Calculated properties

SrCd (Pm-3m)
functional: PET-OMAD-S (machine-learned potential)
average linear thermal expansion coefficient at 300 K: 22.89 ppm/K
Grüneisen constant γ at 300 K: 1.480
CP(T = 300 K): 50.72 J/(mol K)
S_298.15: 101.10 J/(mol K)

SnSiO4 (C2221)
functional: r2SCAN
average linear thermal expansion coefficient at 300 K: 20.47 ppm/K
Grüneisen constant γ at 300 K: 0.388
CP(T = 300 K): 101.58 J/(mol K)
S_298.15: 118.92 J/(mol K)